Calculated properties

According to LDA, MnIn (P4/mmm, tetragonal) has a magnetization M of 1.65 μB per atom.
At the r²SCAN level, CeW2Si2C (P4/mmm) shows a magnetization M of 0.00 μB per atom.
At the r2SCAN+rVV10 level, Na2Pa2Te5 (Cmce, orthorhombic) shows a magnetization M of 0.22 μB per atom.
According to r²SCAN, GaAl3O6 (R3, rhombohedral) has a magnetization M of 0.00 μB per atom.
At the r2SCAN+rVV10 level, Ba4InO2 (Ima2, orthorhombic) shows a magnetization M of 0.00 μB per atom.
At the r2SCAN+rVV10 level, K2LiEuCl6 (Fm-3m, cubic) shows a magnetization M of 0.60 μB per atom.
At the HSE level, FeIr2Rh(100) surface (I4/mmm, tetragonal) (7.6 Å thick) shows a magnetization M of 1.18 μB per atom.
At the r²SCAN level, KHf4Nb2N9 (C2) shows a magnetization M of 0.00 μB per atom.
According to GGA-PBEsol, MnNi5Ga4 (P4/mmm, tetragonal) has a magnetization M of 0.41 μB per atom.
At the r2SCAN+rVV10 level, GeSi3 (P-4m2, tetragonal) shows a magnetization M of 0.00 μB per atom.
At the r²SCAN level, Ca9Pb3O2 (P-3m1, trigonal) shows a magnetization M of 0.00 μB per atom.
According to rev-vdW-DF2, PbS (P63/mmc, hexagonal) has a magnetization M of 0.00 μB per atom.